Calculated properties

Within r²SCAN+rVV10, B-Ta2O5 is found to have a net moment m per formula unit of 0.00 Bohr magnetons.

Mg6AsPN2 (space group Pmn2_1, no. 31) was studied in r²SCAN+rVV10, where its total magnetic moment equals 0.00 μB per formula unit.